tetragonal As1 Y1 Zr1 (space group P4/nmm, no. 129) by r2SCAN => convex hull distance ΔE_hull 73 meV atom⁻¹, E_coh per atom 5.36 eV per atom, DOS(EF) 0.53 per eV per atom, bare electronic specific heat coefficient γ 3.78 mJ/(mol K²), density ρ 6.29 g/cm3
rhombohedral Ca3 Cu7 Ga2 (space group R-3m, no. 166) by r2SCAN => convex hull distance ΔE_hull 65 meV atom⁻¹, E_coh per atom 3.45 eV per atom, DOS(EF) 0.42 per eV per atom, bare electronic specific heat coefficient γ 11.8 mJ/(mol K²), density ρ 5.92 g/cm3
Sc3NiSi3 (space group Pnma) by r2SCAN => convex hull distance ΔE_hull 19 meV atom⁻¹, E_coh per atom 5.26 eV per atom, DOS(EF) 0.51 per eV per atom, bare electronic specific heat coefficient γ 8.40 mJ/(mol K²), density ρ 3.99 g/cm3
monoclinic Cu2 Sc1 Zr1 (space group Pm, no. 6) by r2SCAN => convex hull distance ΔE_hull 29 meV atom⁻¹, E_coh per atom 4.56 eV per atom, DOS(EF) 0.56 per eV per atom, bare electronic specific heat coefficient γ 5.28 mJ/(mol K²), density ρ 6.30 g/cm3